AgZnGaS3 (Cm)
functional: ensemble Monte Carlo (on r²SCAN's valleys corrected by HSE06)
mean velocity of electrons over their first 50 nm at 20 kV/cm: 0.77 10⁷ cm/s
drift velocity of electrons at 20 kV/cm: 0.941 10⁷ cm/s